DFT results

RbSrZnBr5 [C2/c] was studied in r²SCAN+rVV10, where its m$_h$* at 2° from [101] equals 2.7 m_0, its m$_h$* at 3° from [10−1] equals 5.6 m_0 and its m$_h$* (∥ b) equals 5.7 m_0.

a (001)-oriented spinel Cu$_2$GeO$_4$ surface (terminated by half a layer of Cu, with 2 O beneath, from the bulk band edges) was studied in HSE, where its surface IP equals 9.9 eV.

Sr$_3$Cr$_2$O$_8$ [P1, no. 1] was studied in r²SCAN+U, where its conduction-band effective mass at 17° from [1−10] equals 4.8 m_0, its conduction-band effective mass at 15° from [11−1] equals 9.0 m_0 and its conduction-band effective mass at 8° from [101] equals 12 m_0.

CaLa$_4$Mg$_5$ [P4/mmm, no. 123] was studied in r²SCAN, where its ω$_p$ equals 2.70 eV, its r.m.s. Fermi speed equals 3.38 ×10⁵ m/s, its resistivity–mean free path product (ρλ) equals 25.8 ×10⁻¹⁶ Ω m², its minimum plasma frequency equals 2.49 eV, its maximum plasma energy ħω_p equals 2.79 eV and its resistivity scaling figure of merit ρλ for the best axis equals 23.1 ×10⁻¹⁶ Ω m².

Within r²SCAN, KBe$_2$(BO$_3$)F$_2$ [R32, no. 155] (at 300 kelvin) is found to have a 3rd-order/2nd-order force ratio in percent for thermal displacements with classical statistics of 14, a percent of heat-carrying phonon scattering due to four-phonon processes of 24 and a percentage of lattice thermal conductivity from wave-like tunnelling of 12.

Mn2FeSn [Imm2] was studied in r²SCAN, where its heat of formation equals 0.0 eV atom⁻¹.

Within r²SCAN+U, Tl$_2$AgCu$_2$F$_7$ [I4/mmm, no. 139] is found to have an unsigned on-site spin magnetic moment (Cu, w/ SOC) of 0.79 μ_B.

Ca$_2$Mg$_2$Bi$_3$ [C2/m, no. 12] was studied in r²SCAN+rVV10, where its mean Ca Bader volume equals 15.9 Å³, its mean Mg Bader volume equals 8.2 Å³ and its mean Bi Bader volume equals 54.3 Å³.